Calculations on rhombohedral Br3 Re1 (R3̄m) with r²SCAN+rVV10 yield a volume of the conventional unit cell (hexagonal axes) of 2148 Å³ and a number of formula units Z of 18.
With EAM (force field), we obtain for orthorhombic Mo1 Ti1 (Cmme) a cell volume of 132.2 Å³, a number of formula units Z of 4 and a volume per atom of 16.53 Å³.